{"formula": "La2RuPt3Ge4", "sg": "P-4m2", "xc": "r2SCAN meta-GGA", "lanthanum electric field gradient (V_zz) [×10²¹ V/m²]": 3.87, "La quadrupolar asymmetry parameter η_Q": 0.32, "magnitude of C_Q(La) [MHz]": 19.3, "maximum lanthanum nuclear quadrupole resonance (NQR) frequency [MHz]": 4.08, "Ru quadrupolar asymmetry parameter η_Q": 0.00}
{"formula": "Tl2Ni3Se4", "sg": "Fmmm", "xc": "r2SCAN meta-GGA", "electron effective mass for density of states calculations [m_0]": 1.3, "effective density of states for electrons at T = 300 K [cm⁻³]": 3.7e+19, "energy of the next conduction band above the lowest one [eV]": 0.52, "hole eff. mass [m_0]": 1.7, "density-of-states mass m_d* for holes [m_0]": 3.3, "N_v at 300 K [cm⁻³]": 1.5e+20}